Computed values

When the (010) surface of RhSiTe (P21/c) (ending in Si over Te, from the bulk band edges) is calculated with DFT-HSE06, the surface electron affinity is 4.58 eV.
We ran r²SCAN shifted to the HSE06 gap on Li4O6TcTi (C2, no. 5) and found that its refractive index at long wavelengths is 2.11, its electronic permittivity is 4.46, its refractive index at 589 nm is 2.18, its birefringence at long wavelengths is 0.146, its birefringence at 589 nm is 0.168 and its Abbe number is 20.
When Na on Li's site in LiH (Fm-3m) is calculated with DFT-HSE06, the transition level above valence band (+2/0) is 1.00 eV and the transition level below conduction band (+2/0) is 2.97 eV.
We ran DFT-r2SCAN on CaRh2Sn (Fm-3m, no. 225) and found that its rms displacement along one axis at 0 K (Ca) is 0.045 Å, its rms displacement along one axis at 0 K (Rh) is 0.038 Å and its rms displacement along one axis at 0 K (Sn) is 0.034 Å.
When free carriers (electrons) in KMgP (P4/nmm, no. 129) is calculated with r²SCAN + SOC, the highest power factor over relaxation time (300 K) is 8.4 ×10¹⁰ W/(m K² s), the highest power factor over relaxation time (600 K) is 30 ×10¹⁰ W/(m K² s) and the highest power factor over relaxation time (900 K) is 61 ×10¹⁰ W/(m K² s).
We ran DFT-HSE06 on UPt2Sn (P63/mmc) and found that its density of states within about 0.2 eV of the Fermi level is 0.619 states/eV per atom, its spin polarisation near the Fermi level is 13.03 % and its largest spin moment on one atom is 1.971 μB.
We ran DFT-r2SCAN on La3CoSn (Pm-3m) and found that its elastic constant (C11) is 73.0 GPa, its elastic constant (C12) is 42.2 GPa and its elastic constant (C44) is 34.7 GPa.
We ran r²SCAN+rVV10 on 1T-PtSe2 (P-3m1) (at 600 K) and found that its median speed (heat carriers along the worst direction) is 0.68 km/s and its median lifetime (heat carriers along the worst direction) is 20 ps.
When ScNbFe2 (Fm-3m) is calculated with DFT-r2SCAN, the mean Bader charge (Sc) is 1.43 e, the mean Bader charge (Nb) is 0.51 e and the mean Bader charge (Fe) is -0.97 e.
We ran DD-r²SCANH on ordered Mg0.5Zn0.5Se (P-4m2, no. 115) (applied [100]–[001] shear of +0.75%) and found that its calculated band gap is 3.41 eV.
When Al6NiPd5 (Immm, no. 71) is calculated with DFT-r2SCAN, the bulk modulus is 171 GPa.
When K4Np3S8Y (R-3m, no. 166) is calculated with r²SCAN+rVV10, the other spins edge below the valence band top is 2.21 eV and the other spins edge above the conduction band bottom is 0.38 eV.
When ordered Mg0.75Zn0.25O (Cmmm, no. 65) is calculated with GW (G₀W₀@r²SCAN), the calculated band gap is 6.41 eV.
We ran DFT (LDA) on CoCu3 (Pm-3m, no. 221) (noncoplanar tetrahedral spin state) and found that its largest spin moment on one atom is 1.041 μB and its energy relative to the parallel start is 31.13 meV per Co atom.
We ran DFT-HSE06 on pyrochlore Y2Hf2O7 (Fd-3m) and found that its calculated band gap is 4.80 eV.
We ran DFT-r2SCAN on HfZrO4 (Pmmn) (+1.5% shear strain between [010] and [100]) and found that its energy relative to the unstrained cell is 1.396 meV/atom and its shear stress is 2.663 GPa.
When Ag7F31Zr6 (R-3, no. 148) (-0.5% uniaxial strain parallel to [11-20]) is calculated with DFT-r2SCAN, the energy relative to the unstrained cell is 0.086 meV/atom and the uniaxial stress, positive in tension is -0.429 GPa.
When HScTe (P6_3/mmc, no. 194) is calculated with DFT-HSE06, the calculated least direct gap is 1.53 eV and the calculated band gap with spin-orbit coupling is 1.25 eV.
We ran DFT-r2SCAN on AlInMoO6 (P4_2nm, no. 102) and found that its electrons per atom (filled shells, Mo 4d) is 3.3, its band centre from the valence band top (filled shells, Mo 4d) is -4.81 eV, its electrons per atom (filled shells, O 2p) is 4.9 and its band centre from the valence band top (filled shells, O 2p) is -2.92 eV.
We ran DFT-r2SCAN on B3CdKO6 (C2/c, no. 15) and found that its bulk over shear modulus is 3.70, its longitudinal sound speed is 4.34 km/s, its transverse sound speed is 1.93 km/s, its mean sound speed is 2.18 km/s, its Debye temperature is 276 K and its minimum lattice thermal conductivity is 0.83 W/(m K).
We ran r²SCAN with HSE06 band edges on Sc3CoC4 on a BeTe(001) substrate (remark: this method failed its lab check) and found that its electron barrier is 0.90 eV and its hole barrier is 1.51 eV.
We ran r²SCAN+U on CaCrLaO6V (Pc, no. 7) and found that its magnetic moment is 0.00 μB per atom.
We ran DFT-r2SCAN on AgBPdPt2 (P4/mmm, no. 123) and found that its elastic constant (C11) is 359 GPa, its elastic constant (C12) is 124 GPa, its elastic constant (C13) is 114 GPa, its elastic constant (C33) is 277 GPa, its elastic constant (C44) is 25.1 GPa and its elastic constant (C66) is 42.9 GPa.
When Sn on In's site next to a vacancy of In in InGaZnO4 (P2/m) (an ordered alloy) is calculated with DFT-HSE06, the metastable transition level above valence band (0/-1) is 0.78 eV and the metastable transition level below conduction band (0/-1) is 2.21 eV.